Computed values

[r2SCAN+rVV10] trigonal HfTe₂(0001)/tetragonal TeO₂(110) interface (remark: this method failed a lab check: work of separation): work of separation = 0.21 J/m²
[r²SCAN] TlPdPu₂S₄ (Cmcm, No. 63): resistivity times mean free path along worst axis = 243 ×10⁻¹⁶ Ω m², spin polarisation of current = 75 %
[HSE06] monoclinic HfO₂, V_Hf-S_O (remark: S_O–v_Hf(0) can rearrange into a lower defect; S_O–v_Hf can rearrange into a lower defect; v_Hf(-4) may not be converged): binding energy (positive if they attract) (Fermi level at mid-gap) = 4.08 eV
[HSE06] CsMnBr₃ (Pm3̄m, No. 221): density = 4.455 g/cm³, mean distance to the nearest neighbour = 2.935 Å, lattice constant a = 5.422 Å, mean distance from the Br site to its 2 nearest neighbours = 2.711 Å; vs expt.: CsMnBr3 (CsNiCl3 type, P63/mmc): density 4.34 g/cm³ (X-ray density)
[r²SCAN] IrCu₂Zn (I4̄m2, No. 119): states at the Fermi level per eV per atom of its element (Ir 5d) = 0.93, states at the Fermi level per eV per atom of its element (Cu 3d) = 0.19, states at the Fermi level per eV per atom of its element (Zn 3d) = 0.018
[PET-OMat-S (machine-learned potential)] ZnCdGa₄O₈ (F4̄3m, No. 216): shear modulus (Hill average) = 61.46 GPa, Young's modulus (Hill average) = 163.0 GPa, highest zone-centre vibration of the computed cell = 710.7 cm⁻¹, energy of mixing from ZnGa2O4 and CdGa2O4 in the Fd-3m structure = 13.49 meV/atom, Poisson's ratio (Hill average) = 0.327, longitudinal speed of sound in a polycrystal = 6.271 km/s
[HSE06+D3] TeCl₃ (Cm, No. 8), at 2 GPa: lowest optical phonon at the zone centre (negative if imaginary) = 43.50 cm⁻¹
[r2SCAN with HSE06's shift] amorphous In₁₃Ge₁₆Se₇₁ (at.%) (remark: a learned potential made the glass): refractive index at 1550 nm = 2.582